FeSn2 in Fddd was studied in DFT (r2SCAN), where its electronic density of states at the Fermi level N(EF) equals 0.40 per eV per atom.

AgInTe2 in I-42d was studied in r2SCANh, where its unit-cell edge length a equals 6.514 Å and its c-axis length equals 12.794 Å. Measurements on it find a = 6.42, c = 12.59 Å (chalcopyrite, 298 K).

AgIr₄Te₈ (silver iridium telluride) in F-43m was studied in r2SCAN+rVV10, where its calculated bandgap equals 0.0 eV.

Within r2SCAN+U+rVV10, InVBr₄ (indium vanadium bromide) in C2/m is found to have an average volume of indium atoms by Bader partitioning of 21.6 Å³, an average volume of vanadium atoms by Bader partitioning of 12.1 Å³ and an average volume of bromine atoms by Bader partitioning of 34.3 Å³.